In3FeSc12 [Cmmm, #65] | r2SCAN | minimum scandium–iron bond distance d_min: 2.97 Å | nearest-neighbour spacing d(Sc–Sc): 2.98 Å | minimum scandium–indium bond distance d_min: 3.16 Å
Rb2GeS3 [C2/m, #12] | HSE06 | calculated bandgap: 3.4 eV
B-type Sm2O3, geometry: r2SCAN | B3LYP (remark: 4f levels left out) | calculated bandgap: 5.7 eV [experiment: Sm2O3 (B-form, C2/m): optical gap 5.04 eV (film, 298 K, UV absorption edge)]
GaPtSrBa [R3m, #160] | r2SCAN+rVV10 | electronic density of states at the Fermi level N(EF): 1.05 per eV per atom
GaNi14Ti [P4/mmm, #123] | r2SCAN | partial DOS of Ti 3d states at EF per eV and Ti atom: 0.45 | partial DOS of Ni 3d states at EF per eV and Ni atom: 1.12 | partial DOS of Ga 4s states at EF per eV and Ga atom: 0.035 | partial DOS of Ga 4p states at EF per eV and Ga atom: 0.21
BiAlO2S [P4mm] | LAK | V/N: 16 Å3/atom
Al2Ir3Mn [P4/mmm, #123] | PBEsol+DMFT (remark: not the ground state) | maximum PM-phase persistent d-shell moment: 3.749 Bohr magnetons | maximum equal-time d-shell moment: 3.884 Bohr magnetons
Ti(0001) on ThO2(110) (fluorite structure) | r2SCAN+rVV10 with HSE06 band edges | n-type SBH: 1.33 eV
HfTi4Nb2 [R-3m] | r2SCAN | V/N: 18 Å3/atom
AlVTi2 [P4/mmm, #123] | r2SCAN | electronic density of states at the Fermi level N(EF): 0.99 per eV per atom
Ba3Mg2As4 [C2/m], at 300 K | r2SCAN+rVV10 | phonon frequency below which 50% of the heat is carried for a grain size of 100 nm: 55 1/cm | phonon frequency below which 90% of the heat is carried for a grain size of 100 nm: 109 1/cm
Zn2Pt9Ni [P4/mmm, #123] | r2SCAN | density of states at the Fermi level with spin-orbit coupling: 0.89 per eV per atom | cohesive energy Ec including the spin-orbit interaction: 4.74 eV per atom
Ga3InLa3 [C2/m, #12] | r2SCAN | resistivity–mean free path product along the worst axis: 65.8 ×10⁻¹⁶ Ω m² | spin polarisation of the current: 24 %
Cs3TlMg2I8 [P-3m1] | r2SCAN+rVV10 | energy above hull (E_hull): 66 meV/atom | cohesive energy of the solid: 2.77 eV per atom | volumetric mass density: 4.08 g cm⁻³ | ΔHf (incl. SOC): -1.325 eV per atom
HfTaZn4 [F-43m] | r2SCAN | Ta NQCC (absolute value): 413 MHz | highest Ta NQR frequency: 88.4 MHz | electric field gradient (EFG) Vzz at zinc nuclei: 4.92 ×10²¹ V/m² | asymmetry parameter of the electric field gradient at Zn: 0.00 | Zn NQCC (absolute value): 14.5 MHz | highest Zn NQR frequency: 4.35 MHz
Na3AgO2 [Ibam], F on O's site, in the growth that favours it most | r2SCAN with HSE06 band edges (remark: further charges may be stable) | formation energy (EF = Eg/2): 1.77 eV